First-principles data

crystal & symmetry & system & theory & remark & mean lattice thermal conductivity at 300 K by the Boltzmann equation in PBEsol [W/(m K)] & lattice thermal conductivity in its worst direction at 300 K by the Boltzmann equation in PBEsol [W/(m K)] & ratio of the best direction's lattice thermal conductivity to the worst's at 300 K by the Boltzmann equation in PBEsol \\
\hline
inverse trirutile Cr2WO6 & P42/mnm & temperature: 300 & Boltzmann equation in PBEsol & without scattering by spins & 20.12 & 19.15 & 1.08 \\